Simulation summary

* HfZrMoIr in F-43m, no. 216: PBEsol+DMFT linear specific heat coefficient γ 12.248 mJ/(mol K²)
* Mn6Si5 in Ibam, no. 72: DFT (r2SCAN) distance to the convex hull 8 meV/atom, cohesive energy of the solid 4.22 eV/atom, electronic density of states at the Fermi level N(EF) 0.31 per eV per atom, Sommerfeld parameter γ from the bare DOS at EF 8.0 mJ/(mol K²), ρ 5.76 g/cm^3
* SrRhGa in P4/nmm, +0.75% biaxial strain in the (001) plane: PBEsol+DMFT linear specific heat coefficient γ 1.995 mJ/(mol K²)
* TaMnRu2 in P4/mmm, no. 123: DFT (r2SCAN) distance to the convex hull 15 meV/atom, cohesive energy of the solid 6.32 eV/atom, electronic density of states at the Fermi level N(EF) 0.43 per eV per atom, Sommerfeld parameter γ from the bare DOS at EF 4.08 mJ/(mol K²), ρ 12.26 g/cm^3, E_form (SOC) -0.385 eV/atom
* CoPd8 in I4/mmm: DFT (r2SCAN) distance to the convex hull 0.0 meV/atom, cohesive energy of the solid 4.19 eV/atom, electronic density of states at the Fermi level N(EF) 0.97 per eV per atom, Sommerfeld parameter γ from the bare DOS at EF 20.52 mJ/(mol K²), ρ 11.48 g/cm^3
* gamma-SrRh2As2, +1.2% uniaxial strain along [001]: PBEsol+DMFT linear specific heat coefficient γ 8.045 mJ/(mol K²)
* Fe2Ni9Al in P4/mmm, no. 123: DFT (r2SCAN) distance to the convex hull 0.0 meV/atom, cohesive energy of the solid 4.80 eV/atom, electronic density of states at the Fermi level N(EF) 0.49 per eV per atom, Sommerfeld parameter γ from the bare DOS at EF 13.8 mJ/(mol K²), ρ 8.47 g/cm^3
* La5Pb3I in P63/mcm, no. 193: DFT (r2SCAN) distance to the convex hull 0.0 meV/atom, cohesive energy of the solid 4.22 eV/atom, electronic density of states at the Fermi level N(EF) 0.43 per eV per atom, Sommerfeld parameter γ from the bare DOS at EF 9.27 mJ/(mol K²), ρ 7.89 g/cm^3, E_form (SOC) -0.974 eV/atom
* ordered Sn0.5Si0.5O2 in Cmmm, no. 65: DFT (r2SCAN) lowest ω_opt(Γ) (< 0 if imaginary) 149.3 cm⁻¹, linear CTE α_avg (300 K) 4.079 ppm/K, macroscopic Grüneisen parameter at 300 K 1.127, heat capacity Cp at 300 K 50.10 J/(mol K), entropy at 298.15 K 40.44 J/(mol K)
* hexagonal close-packed ruthenium (Ru): PBEsol+DMFT linear specific heat coefficient γ 2.185 mJ/(mol K²); vs experiment: Sommerfeld coefficient = 3.1 mJ/(mol K²)
* VFe6Al5 in P2/m, no. 10: DFT (r2SCAN) distance to the convex hull 70 meV/atom, cohesive energy of the solid 4.40 eV/atom, electronic density of states at the Fermi level N(EF) 0.45 per eV per atom, Sommerfeld parameter γ from the bare DOS at EF 12.7 mJ/(mol K²), ρ 5.93 g/cm^3
* Y2Pt9In in P4/mmm: DFT (r2SCAN) distance to the convex hull 4 meV/atom, cohesive energy of the solid 6.00 eV/atom, electronic density of states at the Fermi level N(EF) 0.73 per eV per atom, Sommerfeld parameter γ from the bare DOS at EF 20.8 mJ/(mol K²), ρ 16.82 g/cm^3, E_form (SOC) -0.805 eV/atom
* SrGe4O9 in P321: DFT (r2SCAN) vibrational entropy S_vib at T = 50 K 21 J/(mol K), vibrational entropy S_vib at T = 100 K 71 J/(mol K), vibrational entropy S_vib at T = 200 K 175 J/(mol K), vibrational entropy S_vib at T = 298 K 263 J/(mol K), vibrational entropy S_vib at T = 600 K 463 J/(mol K), vibrational entropy S_vib at T = 1000 K 630 J/(mol K)
* LiCaTlPb in F-43m, no. 216: DFT (r2SCAN) distance to the convex hull 2 meV/atom, cohesive energy of the solid 2.59 eV/atom, electronic density of states at the Fermi level N(EF) 0.018 per eV per atom, Sommerfeld parameter γ from the bare DOS at EF 0.16 mJ/(mol K²), ρ 7.31 g/cm^3, E_form (SOC) -0.481 eV/atom
* Y2Au4Al3 in Cmce, no. 64: DFT (r2SCAN) distance to the convex hull 45 meV/atom, cohesive energy of the solid 4.40 eV/atom, electronic density of states at the Fermi level N(EF) 0.34 per eV per atom, Sommerfeld parameter γ from the bare DOS at EF 7.20 mJ/(mol K²), ρ 10.08 g/cm^3, E_form (SOC) -0.795 eV/atom
* Ti6Sn2N in P-3m1, no. 164: PBEsol+DMFT at 600 K with a fixed double counting magnetic-ion character at the poorer band edge in DMFT, set to 0 if gapless or if a wide band determines the gap 0.00 %, electronic heat capacity coefficient by DMFT 26.64 mJ/(mol K²)
* Ca5ZnO6 in C2/m, no. 12: r²SCAN+rVV10, harmonic band-edge frequency ratio f_upper/f_lower of the first phononic bandgap calculated with r2SCAN (1 if no gap exists) 1, r2SCAN ZPE 53.9 meV/atom, phonon entropy at 298 K calculated with r2SCAN 259 J/(mol K)
* CoNi2Ga in P4/mmm, no. 123: PBEsol+DMFT linear specific heat coefficient γ 75.00 mJ/(mol K²)
* ScRu2GeP in I4mm, no. 107, on the lattice of LaRu2GeP: PBEsol+DMFT linear specific heat coefficient γ 5.090 mJ/(mol K²)
* CoNi5 in P2/m, (001) surface, 12.0 Å film: PBEsol+DMFT linear specific heat coefficient γ 153.48 mJ/(mol K²)
* magnesium cyanamide (MgCN2) in R-3m, no. 166: DFT (r2SCAN) entropy at 298.15 K 54.80 J/(mol K)
* LuOs2Al10 in Cmcm, no. 63: DFT (r2SCAN) distance to the convex hull 0.0 meV/atom, cohesive energy of the solid 4.83 eV/atom, electronic density of states at the Fermi level N(EF) 0.26 per eV per atom, Sommerfeld parameter γ from the bare DOS at EF 8.1 mJ/(mol K²), ρ 6.59 g/cm^3, E_form (SOC) -0.477 eV/atom
* Sc11Ag4Al9 in Cmmm, no. 65: DFT (r2SCAN) distance to the convex hull 32 meV/atom, cohesive energy of the solid 4.07 eV/atom, electronic density of states at the Fermi level N(EF) 0.55 per eV per atom, Sommerfeld parameter γ from the bare DOS at EF 31.2 mJ/(mol K²), ρ 4.16 g/cm^3
* B3As2Sb in P3m1, no. 156: DFT (r2SCAN) entropy at 298.15 K 103.92 J/(mol K)
* Au5InSi in P4/mmm, no. 123: DFT (r2SCAN) distance to the convex hull 27 meV/atom, cohesive energy of the solid 3.52 eV/atom, electronic density of states at the Fermi level N(EF) 0.29 per eV per atom, Sommerfeld parameter γ from the bare DOS at EF 4.83 mJ/(mol K²), ρ 14.75 g/cm^3, E_form (SOC) -0.074 eV/atom
* Nb6MnRh in I4/mmm: DFT (r2SCAN) distance to the convex hull 73 meV/atom, cohesive energy of the solid 6.01 eV/atom, electronic density of states at the Fermi level N(EF) 0.62 per eV per atom, Sommerfeld parameter γ from the bare DOS at EF 11.60 mJ/(mol K²), ρ 8.79 g/cm^3
* Rh3Tl2S2 in R-3m: r²SCAN+rVV10, quasi-harmonic to first order, at constant pressure, with the electrons' part, if any heat capacity at constant pressure at 300 K (r2SCAN) 169.4 J/(mol K)
* SrCu7F12 in Im-3, no. 204: DFT (r2SCAN) distance to the convex hull 124 meV/atom, cohesive energy of the solid 3.87 eV/atom, electronic density of states at the Fermi level N(EF) 0.71 per eV per atom, Sommerfeld parameter γ from the bare DOS at EF 33.2 mJ/(mol K²), ρ 5.32 g/cm^3
* Ti2GaGe3, (010) film, about 11 Å thick (on the ordered crystal's own axes): PBEsol+DMFT linear specific heat coefficient γ 10.794 mJ/(mol K²)
* ZnNiO2 in R-3m, no. 166: r²SCAN+U Cv (T = 50 K) 9.2 J/(mol K), Cv (T = 100 K) 34.8 J/(mol K), Cv (T = 200 K) 68.8 J/(mol K), Cv (T = 298 K) 82.8 J/(mol K), Cv (T = 600 K) 95.2 J/(mol K), Cv (T = 1000 K) 98.0 J/(mol K)
* HfZrSi in Ima2, no. 46: DFT (r2SCAN) distance to the convex hull 4 meV/atom, cohesive energy of the solid 6.38 eV/atom, electronic density of states at the Fermi level N(EF) 0.42 per eV per atom, Sommerfeld parameter γ from the bare DOS at EF 2.97 mJ/(mol K²), ρ 8.69 g/cm^3, E_form (SOC) -0.805 eV/atom
* Nb2SiC in P63/mmc, no. 194, +1% biaxial strain in the (0001) plane: PBEsol+DMFT linear specific heat coefficient γ 3.344 mJ/(mol K²)